compound  symmetry  theory  unit cell volume (18 atoms) [Å³]
Bi2O2Sr2Te3  C2/m, No. 12  MACE-MPA-0 (machine-learned potential)  527.5